When Zn_{Si} in α-Si3N4 [P31c] (site 6c at 0.09 0.83 0.29) is calculated with HSE06 (remark: further charges may be stable), the full width at half maximum of the emission band at 300 K for electron capture at charge -1 is 0.70 eV. We ran PBE0-1/3 on In2SnSe [I-42d] and found that its mean atomic volume is 32.5 A^3/atom. When MoPt2-type VPt2 (+2% biaxial strain in the (001) plane, other dimensions held) is calculated with HSE06, the lowest zone-centre optic mode frequency (negative when imaginary) is 99.75 1/cm. We ran r2SCAN on orthorhombic YZrAg [Cmcm] and found that its C44 is 24.5 GPa, its C55 is 35.3 GPa and its C66 is 42.7 GPa. When tetragonal La2Pt4InSi3 [P-4m2] is calculated with r2SCAN, the mean Bader charge on lanthanum atoms is 1.66 e, the mean Bader charge on platinum atoms is -1.42 e, the mean Bader charge on indium atoms is 0.56 e and the mean Bader charge on silicon atoms is 0.61 e. When chalcopyrite ZnSiAs2 is calculated with HSE06, the a-axis lattice constant is 5.624 Å, the c-axis lattice parameter is 10.92 Å, the crystallographic density D_x is 4.679 g/cc, the mean nearest-neighbour distance is 2.387 Å and the average bond length from Zn to its 4 closest atoms is 2.464 Å. Experiment gives it a = 5.59 Å (chalcopyrite) and a density of 4.7 g/cm³ (chalcopyrite). We ran r2SCAN on monoclinic CuTiVO6 [P21] and found that its highest magnetic moment on any atom is 0.91 μB, its saturation magnetization is 0.00 T and its E(lowest non-FM order) − E(FM) is -83.9 meV per magnetic atom. When alpha-BeCl2 is calculated with r2SCAN+rVV10, the beryllium electric field gradient (V_zz) is -0.026 ×10²¹ V/m², the Be-site field-gradient asymmetry parameter is 0.13, the Be quadrupolar coupling magnitude is 0.033 MHz, the highest nuclear quadrupole resonance frequency of beryllium is 0.016 MHz, the chlorine electric field gradient (V_zz) is -10.1 ×10²¹ V/m² and the Cl-site field-gradient asymmetry parameter is 0.01. When orthorhombic Pd2Bi [Cmcm] is calculated with r2SCAN, the crystallographic density D_x is 12.5 g/cc. We ran r2SCAN on tetragonal SrGaN [P4/nmm] and found that its rigidity modulus is 18.6 GPa, its modulus of elasticity in tension is 50.8 GPa, its negative ratio of transverse to axial strain is 0.37, its crystallographic density D_x is 5.08 g/cc, its bulk modulus −V(∂P/∂V) is 62.4 GPa and its elastic anisotropy index Aᵁ is 19. When CuO [P42/mmc] is calculated with CHGNet 0.3.0 (machine-learned potential), the lowest zone-centre optic mode frequency (negative when imaginary) is 128.0 1/cm. We ran r2SCAN on Y4RuAu [C2/c] and found that its energy width ΔE of the hyperbolic window is 0.00 eV and its average interband contribution to Im(ε) in the 800–2500 nm range is 36. When SrAgAsO4 [Imma] is calculated with r2SCAN, the CBM effective mass is 0.57 m_e. We ran WC on S_{Se} in a sheet of Mg2SeI2 (1 in 7) (remark: doubtful: it includes the strain energy of another functional's geometry) and found that its substitution energy is -0.20 eV. When a two-dimensional structure of orthorhombic TaTe5 [Cmcm] (1 layer) is calculated with optB88-vdW, the work function φ is 4.25 eV. We ran r2SCAN on tetragonal Zr3Ru2Rh [P4/mmm] and found that its Drude plasma frequency is 4.42 eV, its root mean square (RMS) electron velocity on the Fermi surface is 5.27 ×10⁵ m/s, its λ × ρ_0 is 14.2 ×10⁻¹⁶ Ω m², its lowest plasma frequency ω_p is 4.33 eV, its largest principal value of ω_p is 4.46 eV and its resistivity scaling figure of merit ρλ for the best axis is 14.0 ×10⁻¹⁶ Ω m². We ran r2SCAN on cubic PbZr3O4F6 [Fm-3m] and found that its vibrational free energy F_vib at T = 50 K is 58 meV atom⁻¹, its vibrational free energy F_vib at T = 100 K is 57 meV atom⁻¹, its vibrational free energy F_vib at T = 200 K is 47 meV atom⁻¹, its vibrational free energy F_vib at T = 298 K is 29 meV atom⁻¹, its vibrational free energy F_vib at T = 600 K is -64 meV atom⁻¹ and its vibrational free energy F_vib at T = 1000 K is -243 meV atom⁻¹. When tetragonal V5B2HSe [I4/mcm] (face: (0 0 1)) is calculated with r2SCAN, with faces that a learned potential relaxed and DFT didn't, the E_f (5 nm NP, from slabs relaxed by MLIP, not DFT) is -0.452 eV atom⁻¹. When orthorhombic Mg6IrAu5 [Cmmm] is calculated with r2SCAN, the volume-normalized absorption cross section of a small nanosphere in water (400–700 nm) is 13 μm²/μm³ and the volume-normalized absorption cross section of a small nanosphere in water (700–1350 nm) is 2.7 μm²/μm³. We ran PBEsol on trigonal LuIn6GaN8 [P3m1] (remark: without LO-TO splitting) and found that its highest optical phonon frequency at Γ is 645 1/cm. When HfOS [P213] (at 300 K) is calculated with r2SCAN, the phonon thermal conductivity is 9.0 W m-1 K-1, the isotope-pure lattice thermal conductivity (LTC) is 9.1 W m-1 K-1, the κ_L at 100 nm grain size is 5.4 W m-1 K-1, the phonon thermal diffusivity D_ph is 4.0 mm²/s, the constant-volume heat capacity is 2.25 MJ/(m³ K) and the anharmonic phonon line width in % of frequency (heat-capacity-weighted average) is 0.77. When rhombohedral LiPmS2 [R-3m] is calculated with r2SCAN, the distance between the nearest lithium and sulfur atoms is 2.78 Å and the distance between the nearest promethium and sulfur atoms is 2.81 Å. When Al_{Cu} in α-CuAlCl4 is calculated with HSE06 (remark: further charges may be stable), the charge-state transition level (2+/0) referenced to the VBM is 1.59 eV and the charge-state transition level (2+/0) under the CBM is 2.90 eV. We ran r2SCAN+rVV10 on monoclinic C10H7Cu3I2N2S [C2/m] and found that its C44 is 11.2 GPa, its C55 is 1.7 GPa, its C66 is 7.3 GPa, its C15 is 0.4 GPa, its C25 is -1.0 GPa and its C35 is -1.9 GPa.